Computed values

* BiTeSe<sub>4</sub> (P2/m), nanosheet, 4L: optB86b-vdW calculated band gap 0.00 eV
* Ca8In2Ga (C2/m): r2SCAN meta-GGA site moments (Ga) -0.11 μB
* orthorhombic barium fluoride (Pnma), vacancy on the Ba sublattice: r²SCAN with HSE06 band edges transition level above valence band (-1/-2) 2.59 eV, transition level below conduction band (-1/-2) 6.53 eV
* Cd<sub>2</sub>Si<sub>2</sub>AsP<sub>3</sub> (C2): r2SCAN meta-GGA electron Frohlich coupling 0.238, electron polaron binding 8.9 meV, electron polaron mass 0.36 m_e, hole Frohlich coupling 0.228, hole polaron binding 8.4 meV, hole polaron mass 0.30 m_e
* La3Bi (Pm-3m): r²SCAN+rVV10 interband ε2 (0.5 eV) 83, interband ε2 (0.75 eV) 61, interband ε2 (1 eV) 50, interband ε2 (1.25 eV) 28, interband ε2 (1.5 eV) 17, interband ε2 (2 eV) 12
* ScMn<sub>2</sub>BC (Cmcm): r2SCAN meta-GGA quadrupole coupling size (Mn) 29.7 MHz, highest NQR line (Mn) 8.57 MHz, field gradient Vzz (B) 0.82 ×10²¹ V/m², field gradient's asymmetry (B) 0.31, quadrupole coupling size (B) 0.809 MHz, highest NQR line (B) 0.411 MHz
* Sc2SbS (R-3m), 121Sb Mössbauer spectrum: r2SCAN meta-GGA isomer shift against InSb (Sb) 1.40 mm/s, quadrupole coupling (Sb) 0.81 mm/s, field gradient Vzz (Sb) -1.86 ×10²¹ V/m², field gradient's asymmetry (Sb) 0.00
* Ag<sub>3</sub>In<sub>8</sub>Ga (Pm-3m): r2SCAN meta-GGA absorption of a small sphere in water (400 to 700 nm) 8.0 μm²/μm³, absorption of a small sphere in water (700 to 1350 nm) 2.0 μm²/μm³
* BeSiSb2 (I-42d): r²SCAN+rVV10 shifted to the HSE06 gap refractive index at long wavelengths 3.39, electronic permittivity 11.5, refractive index at 589 nm 4.14, birefringence at long wavelengths 0.027, birefringence at 589 nm 0.057, onset of direct absorption at 1 per μm 2.19 eV
* Ru<sub>2</sub>CuAl (P4/mmm), lattice fixed to that of Pt<sub>2</sub>CuAl: LAK density of states within about 0.2 eV of the Fermi level 0.946 states/eV per atom, mean Fermi velocity 3.606 10⁵ m/s
* Pr2O3 (P-3m1): GGA-PBEsol magnetic moment 0.80 μB per atom
* ZrTi<sub>2</sub>Ni<sub>2</sub>Pd<sub>2</sub>As<sub>4</sub> (Pm), free carriers (electrons): r²SCAN+SOC (remark: The undoped crystal's own electrons and holes change the coefficient by 10 μV/K or more up to 10²¹ per cm³ at 300 K, up to 10²¹ at 600 K and up to 10²¹ at 900 K, and the second set's often at heavier doping and lower temperature too. Those values hang on the overlap, and on giving electrons and holes the same relaxation time. r2SCAN can close a real gap) Seebeck coefficient at 600 K (doping 1e+18 per cm³) -8 μV/K, Seebeck coefficient at 600 K (doping 1e+19 per cm³) -9 μV/K, Seebeck coefficient at 600 K (doping 1e+20 per cm³) -15 μV/K, Seebeck coefficient at 600 K (doping 1e+21 per cm³) -53 μV/K
* NiPd<sub>2</sub> (C2/m): r2SCAN meta-GGA bulk modulus 174 GPa
* (110) Li<sub>3</sub>AuS<sub>2</sub> surface (Ibam): r2SCAN meta-GGA surface energy 0.57 J/m²
* Rh3CuAl4 (P4/mmm): r2SCAN meta-GGA phonon-limited resistivity at 300 K 5.9 μΩ cm
* RbCoH4 (C2/m): r2SCAN meta-GGA electron mass (at 5° from c) 0.52 m_e, electron mass (along b) 4.5 m_e, electron mass (at 5° from the normal to the bc plane) 8.1 m_e
* Co<sub>x</sub>Sc<sub>1−x</sub>Pt<sub>3</sub> (x = 0.5) (Pm-3m), random mixed crystal: r2SCAN meta-GGA formation energy -0.60 eV per atom
* FeTi<sub>3</sub>Sb<sub>2</sub>(PO<sub>4</sub>)<sub>6</sub> (R3): r²SCAN+U nearest neighbours (P–O) 1.51 Å, nearest neighbours (Ti–O) 1.92 Å, nearest neighbours (Fe–O) 1.99 Å, nearest neighbours (Sb–O) 2.00 Å
* CaSb2Te4 (R-3m), electrons: HSE06+SOC highest power factor over relaxation time (with a coefficient of at least 100 microvolt per K, 300 K) 2.2 ×10¹⁰ W/(m K² s), highest power factor over relaxation time (with a coefficient of at least 100 microvolt per K, 600 K) 6.1 ×10¹⁰ W/(m K² s)
* Zr<sub>8</sub>O<sub>3</sub>N<sub>2</sub> (C2/m): r2SCAN meta-GGA density 6.94 g/cm³, cohesive energy 6.75 eV/atom, states at Fermi level 0.50 per eV per atom
* Ca<sub>3</sub>AuO (Pm-3m): r2SCAN meta-GGA interband ε2 (0.5 eV) 69, interband ε2 (0.75 eV) 20, interband ε2 (1 eV) 8.8, interband ε2 (1.25 eV) 4.9, interband ε2 (1.5 eV) 2.9, interband ε2 (2 eV) 1.0
* Cr<sub>2</sub>MnAl (Immm): r2SCAN meta-GGA permittivity at 633 nm (ε1) 8.0, permittivity at 633 nm (ε2) 18
* C<sub>12</sub>H<sub>8</sub>BrF<sub>3</sub>N<sub>2</sub>O<sub>3</sub> (P-1): r²SCAN+SOC r2SCAN gap with the coupling 2.40 eV
* Sr<sub>2</sub>Rh<sub>12</sub>Sn<sub>7</sub> (P-6): r2SCAN meta-GGA shear modulus 22.7 GPa, Young's modulus 64.6 GPa, Poisson ratio 0.42, density 9.55 g/cm³, hydrostatic bulk modulus 140 GPa, universal anisotropy index 4.2
* Cs4TeClF (P21/m): r²SCAN+rVV10 energy above hull 90 meV/atom, cohesive energy 3.10 eV/atom, density 4.22 g/cm³, formation energy with spin-orbit coupling -1.986 eV/atom
* (100) Ba<sub>2</sub>ZnSbP surface (P2<sub>1</sub>/m), P-terminated, with Ba beneath, from the bulk band edges: r²SCAN+rVV10 surface electron affinity 2.42 eV
* CsYMo<sub>2</sub>O<sub>8</sub> (P2/c): r2SCAN meta-GGA formation energy -2.65 eV per atom
* Pd2As2O7 (C2/m): r2SCAN meta-GGA hole mass (along b) 3.8 m_e, hole mass (normal to the ab plane) 5.0 m_e, hole mass (along a) 6.9 m_e
* MgO (P63mc): r2SCAN meta-GGA calculated least direct gap 4.31 eV; vs experiment: MgO (Fm-3m): band gap = 7.77 eV
* Bi4SOSe2Cl4 (Cm), +3% strain applied along the [001] axis: DD-RSH-CAM calculated smallest direct gap 2.598 eV
* Mg<sub>2</sub>Ni<sub>2</sub>Sn (Immm): r2SCAN meta-GGA mean Bader basin volume (Mg) 6.3 Å³, mean Bader basin volume (Ni) 21.6 Å³, mean Bader basin volume (Sn) 26.9 Å³
* La3CoWO6S3 (P63/m), N atom occupying an O lattice site: r²SCAN with HSE06 band edges (remark: further charges may be stable) transition level above valence band (0/-1) 0.50 eV, transition level below conduction band (0/-1) 1.48 eV